Calculated properties

A (100)-oriented surface of orthorhombic lead bromide (terminated by Br over Br and Pb) was studied in r2SCAN+rVV10, where its vertical relaxation of surface bromine (negative towards the centre of the slab) equals -0.22 Å.
A (100)-oriented surface of Sc6CN2 (C2/m, No. 12) (terminated by ScN over Sc) was studied in r2SCAN, where its vertical relaxation of surface nitrogen (negative towards the centre of the slab) equals -0.07 Å and its vertical relaxation of surface scandium (negative towards the centre of the slab) equals -0.08 Å.
Within r2SCAN, a (102)-oriented surface of chalcopyrite silver aluminum selenide (terminated by Se over Ag2Al2Se2) is found to have a vertical relaxation of surface selenium (negative towards the centre of the slab) of 0.41 Å.
Within r2SCAN, a (100)-oriented surface of holmium copper sulfide HoCuS2 (Pnma, No. 62) (terminated by S over Ho) is found to have a vertical relaxation of surface sulfur (negative towards the centre of the slab) of 0.02 Å.